Calculated properties

When Nb₃CrAl₂Ge₂ (niobium chromium aluminum germanide) (P3m1, No. 156) is calculated with DFT-HSE06 (remark: not the ground state; doubtful), the conventional cell volume is 134.8 Å³ and the number of formula units Z is 1.

When Ir₇Hg intermetallic (Fm3̄m, No. 225) is calculated with SG4, the conventional cell volume is 469.0 Å³, the number of atoms in the cell is 32 and the volume per atom is 14.66 Å³.